Ba2CuCoN2 (space group P2/c)
functional: r2SCAN
formation energy: -0.5 eV per atom

V11FeB8 (space group P2/m)
functional: r2SCAN
volume: 10 A^3/atom